Y2Sc3PuS6 (C2/m, #12) by r²SCAN → magnetic moment 0.46 μB per atom
CoBO3 (R-3c, #167) by r2SCAN+U → magnetic moment 0.00 μB per atom